La<sub>3</sub>PdZn in No. 12 by r2SCAN → N_5d(E<sub>F</sub>) of La in states/(eV·La atom) 1.03, N_4f(E<sub>F</sub>) of La in states/(eV·La atom) 0.12, N_4d(E<sub>F</sub>) of Pd in states/(eV·Pd atom) 0.17, N_3d(E<sub>F</sub>) of Zn in states/(eV·Zn atom) 0.013
YZn<sub>3</sub>Ga<sub>2</sub> in No. 12 by r2SCAN → N_4d(E<sub>F</sub>) of Y in states/(eV·Y atom) 0.47, N_3d(E<sub>F</sub>) of Zn in states/(eV·Zn atom) 0.007, N_4s(E<sub>F</sub>) of Ga in states/(eV·Ga atom) 0.012, N_4p(E<sub>F</sub>) of Ga in states/(eV·Ga atom) 0.21